Calculated properties

## YAgOS in #54
r2SCAN meta-GGA results
remark: has imaginary modes
electronic permittivity: 6.25
refractive index: 2.50
birefringence: 0.090
reflectance below the gap: 0.184
electronic polarisability: 10.5 Å³ per formula unit
highest polar longitudinal frequency: 585 cm-1

## CaZrGe2O7 in #5
Boltzmann equation in r2SCAN results
mean width of the phonons, as a share of their frequency, at 300 K by the Boltzmann equation in r2SCAN: 11.75 %

## LaAlSe2 in Pm, at 300 K
r2SCAN meta-GGA results
cubic forces at classical thermal displacements percent of harmonic: 18
four phonon percent of heat carrying phonons scattering: 7
tunnelling percent of conductivity: 1

## TaFeGe in Pnma, (013) surface
r2SCAN meta-GGA results
surface energy: 2.06 J/m2